| Crystal | Space group | Theory | Remark | Result | experiment |
|---|---|---|---|---|---|
| chalcopyrite In0.5Ga0.5P | - | HSE06 hybrid DFT | - | calculated least direct gap 1.97 eV; calculated band gap with spin-orbit coupling 1.94 eV | In0.5Ga0.5P (alloy, F-43m): band gap = 1.9 eV (298 K, direct, random alloy (disordered Ga/In)); In0.5Ga0.5P (phase not stated): band gap = 1.86 eV (lattice-matched to GaAs; varies with ordering) |
| MgMo2O2(PO4)2 | P1, triclinic | HSE06 hybrid DFT | - | calculated least direct gap 1.97 eV | - |
| Se2F | P1, triclinic | HSE06 hybrid DFT | - | calculated least direct gap 1.88 eV; calculated band gap with spin-orbit coupling 1.81 eV | - |
| Rb2CaZn2O4 | C2/m, monoclinic | HSE06 hybrid DFT | - | calculated least direct gap 3.59 eV; calculated band gap with spin-orbit coupling 3.58 eV | - |
| LiGaTi2O6 | Cm, monoclinic | r2SCAN meta-GGA | - | calculated least direct gap 3.59 eV | - |
| Pr2GeBrCl | P3m1, trigonal | r2SCAN+rVV10 | 4f levels left out | calculated least direct gap 0.54 eV | - |
| BeF2 | P42/nmc | r2SCAN0 | - | calculated least direct gap 11.85 eV; density 2.73 g/cm³; energy above competing phases 64 meV/atom | BeF2 (amorphous): density = 1.986 g/cm³ (298 K) |
| CuAl2CrTi2S8 | Cm, monoclinic | HSE06 hybrid DFT | - | calculated least direct gap 1.42 eV | - |